Calculated properties

## Hf3Ru on amorphous SiO2
r2SCAN with HSE06 band edges results
remark: a learned potential made the glass; doubtful
p-type barrier height: 5.43 eV

## film of YN(100) on PrSF(001)
r2SCAN+rVV10 with HSE06 band edges results
remark: 4f levels left out
barrier height for holes going from the film to the substrate: 1.52 eV
barrier height for electrons going from the substrate to the film: 0.511 eV

## ScCu6Zn6 (Immm)
r2SCAN results
ħω_p (intraband, unscreened): 4.88 eV
minimum unscreened ħω_p over polarizations: 4.59 eV
lowest plasmon excitation energy: 12.94 eV
Q_LSP (−ε′/ε″) at 633 nm: 1.2
αs (opaque sample): 25 %
daylight transmission at 10 nm thickness: 33 %

## InGaAl₃Sb₅ (indium gallium aluminum antimonide) (No. 8), biaxial ε∥ = +0.8%, (001) plane
HSE06 results
theoretical band gap: 1.29 eV

## α-aluminum oxide (No. 167), vacancy–F defect pair (V_Al–F_O)
r2SCAN results
remark: the host may rearrange around F_O–v_Al(+2); the host may rearrange around v_Al(+1); v_Al can rearrange into a lower defect
complex binding energy for F_O (q = +1) + V_Al (q = +1) -> (F_O-V_Al) (q = +2) (isolated defects minus complex): 0.70 eV

## intermetallic PrCd (No. 221)
r2SCAN results
phonon contribution to the Helmholtz free energy (T = 50 K): 13 meV atom⁻¹
phonon contribution to the Helmholtz free energy (T = 100 K): 3 meV atom⁻¹
phonon contribution to the Helmholtz free energy (T = 200 K): -32 meV atom⁻¹
phonon contribution to the Helmholtz free energy (T = 298 K): -79 meV atom⁻¹
phonon contribution to the Helmholtz free energy (T = 600 K): -269 meV atom⁻¹
phonon contribution to the Helmholtz free energy (T = 1000 K): -581 meV atom⁻¹

## NaCo₂(SeO₄)₂(OH)·H₂O (No. 8)
r2SCAN+U results
formation energy relative to the convex hull: 0.0 meV atom⁻¹
D_calc: 3.94 g/cc

## ScPd2Au (P4/mmm)
r2SCAN results
formation energy per atom: -0.87 eV atom⁻¹

## C16H14ClNO3S (P1)
r2SCAN+rVV10 results
average atomic basin volume of carbon from Bader analysis: 9.4 Å³
average atomic basin volume of hydrogen from Bader analysis: 6.2 Å³
average atomic basin volume of oxygen from Bader analysis: 13.6 Å³
average atomic basin volume of nitrogen from Bader analysis: 15.7 Å³
average atomic basin volume of sulfur from Bader analysis: 26.5 Å³
average atomic basin volume of chlorine from Bader analysis: 31.8 Å³

## Sn₅TeS₄ (No. 12)
r2SCAN+SOC results
remark: The undoped crystal's own electrons and holes change the coefficient by 10 μV/K or more up to 10¹⁹ per cm³ at 300 K, up to 10¹⁹ at 600 K and up to 10²⁰ at 900 K, and the second set's often at heavier doping and lower temperature too. Those values hang on the gap, and on giving electrons and holes the same relaxation time. r2SCAN can close a real gap. HSE06 gives these bands no gap
intrinsic σ/τ along the most conductive axis at 300 K: 1.7 ×10¹⁸ per Ω m s
intrinsic σ/τ along the most conductive axis at 600 K: 5.3 ×10¹⁸ per Ω m s
intrinsic σ/τ along the most conductive axis at 900 K: 10 ×10¹⁸ per Ω m s
second-highest principal conductivity over scattering time at 600 K without doping: 4.1 ×10¹⁸ per Ω m s
second-highest principal conductivity over scattering time at 900 K without doping: 9.0 ×10¹⁸ per Ω m s

## Ti₃InB (titanium indium boride) (No. 221)
r2SCAN results
volume-specific absorption cross-section σ_abs/V of a small sphere in H₂O (400–700 nm): 11 μm²/μm³
volume-specific absorption cross-section σ_abs/V of a small sphere in H₂O (700–1350 nm): 3.1 μm²/μm³

## Gd₁.₅Y₁.₅GaO₆ (No. 36), disordered solid solution
r2SCAN results
formation energy per atom: -3.40 eV atom⁻¹

## Ca2NF (I41/amd), (101) surface, atoms: as cut
r2SCAN results
surface ionisation potential from a semi-local functional: 2.47 eV
CBM depth below vacuum (semi-local functional): 0.26 eV

## intermetallic ZrAg₂ (No. 63)
r2SCAN results
asymptotic Curie temperature: 320 K

## AgMg₂AlTe₄ (silver magnesium aluminum telluride) (No. 121)
r2SCAN+rVV10 results
modulus of rigidity: 14.5 GPa
Young's modulus of elasticity: 39.1 GPa
ν: 0.35
D_calc: 4.53 g/cc
K: 43.3 GPa
universal anisotropy index A^U: 0.83

## rhombohedral perovskite LAO, CB electrons
r2SCAN+SOC results
thermopower S with 1e+18 carriers/cm³ at 300 K: -513 μV/K
thermopower S with 1e+19 carriers/cm³ at 300 K: -317 μV/K
thermopower S with 1e+20 carriers/cm³ at 300 K: -139 μV/K
thermopower S with 1e+21 carriers/cm³ at 300 K: -36 μV/K

## SrGe₂Te₃ (No. 164)
OFR2 results
atomic volume: 29.3 Å3/atom

## NbV₅Sb₂ (niobium vanadium antimonide) (No. 115)
r2SCAN results
mean ε2 over 800–2500 nm (interband only, no Drude term): 48

## Mg₁₄NiCoO₁₆ (magnesium nickel cobalt oxide) (No. 47)
r2SCAN+U results
stiffness matrix element C11: 316 GPa
stiffness matrix element C12: 98.1 GPa
stiffness matrix element C13: 99.2 GPa
stiffness matrix element C22: 315 GPa
stiffness matrix element C23: 99.7 GPa
stiffness matrix element C33: 315 GPa

## Nb₃CrC₂N₂ (No. 156)
PET-OMat-S (machine-learned potential) results
B0: 255 GPa

## intermetallic Sr₂PtAg₂ (No. 63)
r2SCAN results
volume-specific absorption cross-section σ_abs/V of a small sphere in H₂O (400–700 nm): 26 μm²/μm³
volume-specific absorption cross-section σ_abs/V of a small sphere in H₂O (700–1350 nm): 9.8 μm²/μm³

## Na2CaCuF6 (P21/c)
r2SCAN+U results
number of electrons in occupied 3d states per Cu atom: 9.1
normalized first moment of the occupied Cu 3d projected density of states about the VBM: -2.75 eV
number of electrons in occupied 2p states per F atom: 5.8
normalized first moment of the occupied F 2p projected density of states about the VBM: -2.53 eV

## a-In₂O₃-SiO₂-GeO₂ (27.6 mol% SiO₂ and 9.8 mol% GeO₂, balance In₂O₃)
r2SCAN+rVV10 results
remark: a learned potential made the glass; this method failed its lab check; its conductivities tend to be low
κAF(100 K): 0.413 W/m·K
κAF(150 K): 0.528 W/m·K
κAF(200 K): 0.604 W/m·K
κAF(250 K): 0.655 W/m·K
κAF(400 K): 0.733 W/m·K
κAF(500 K): 0.756 W/m·K

## Mg₃Fe₄V₆O₂₄ (magnesium iron vanadium oxide) (No. 2)
r2SCANh results
maximum local moment m_max: 3.95 Bohr magnetons
magnetisation μ0M: 0.00 T
energy of the lowest non-ferromagnetic order relative to the ferromagnetic state: -12 meV per magnetic atom

## Sr₃Rh₂Au₂Ge₄ (strontium rhodium gold germanide) (No. 71)
r2SCAN results
spectral width of the indefinite-permittivity range: 0.00 eV
mean ε2 over 800–2500 nm (interband only, no Drude term): 27

## intermetallic Pd₅In (No. 189)
r2SCAN+rVV10 results
atomic volume: 15.4 Å3/atom

## X2-erbium monosilicate (001) (No. 15), Er termination above O, O, O, Er and 2 O
r2SCAN results
remark: 4f levels left out
filled surface-state position with respect to the VB maximum: 0.20 eV
unoccupied surface-state depth (Ec − Ess): 0.59 eV
half the trace of the surface stress tensor (tensile positive): 0.0 N/m

## Ba2Sr3Pd (Cmcm)
r2SCAN results
net magnetic moment μ: 0.00 Bohr magnetons per atom

## ZrAlFe₂Ir₂Ga₂ (No. 115)
MACE-MPA-0 (machine-learned potential) results
elastic stiffness coefficient c44: 86.46 GPa
Voigt-Reuss-Hill Poisson ratio ν_VRH: 0.330
longitudinal acoustic velocity (polycrystalline average): 4.945 km s⁻¹
vt (polycrystal): 2.492 km s⁻¹
elastic-constant Debye temperature TD: 342.3 K

## AlVO₃ (aluminum vanadium oxide) (No. 161), start: HSE06
spin-polarised G0W0 from HSE06 results
height of the lowest empty d state above the conduction band bottom from one-shot GW on top of HSE06: 0.00 eV

## intermetallic Ni₁₅CuAl₄ (No. 123), neutral vacancy on the Cu sublattice, μ_Cu at the Cu-rich limit
r2SCAN results
unrelaxed E_form: 1.62 eV
net moment change: 0.6 Bohr magnetons

## intermetallic TmRhSn (No. 189)
r2SCAN results
number of electrons in occupied 5d states per Tm atom: 2.1
band center ε_5d − EF of occupied Tm states: -2.48 eV
number of electrons in occupied 4d states per Rh atom: 8.4
band center ε_4d − EF of occupied Rh states: -2.33 eV
number of electrons in occupied 5s states per Sn atom: 1.3
band center ε_5s − EF of occupied Sn states: -7.88 eV